- Ir3GaAl2 in P4/mmm: r2SCAN volume of the unit cell (Z = 1) 81.30 Å³
- Hg2SeTe in Pmc21: PBEsol volume of the unit cell 254.1 Å³, number of formula units Z 2
- SrGeV2O8 in C2/m: PET-OMAD-S (machine-learned potential) volume of the unit cell (Z = 2) 330.0 Å³
- ordered Ga0.5Al0.5P0.5Sb0.5 in Pm: PET-OMAD-S (machine-learned potential) volume of the unit cell (8 atoms) 193.8 Å³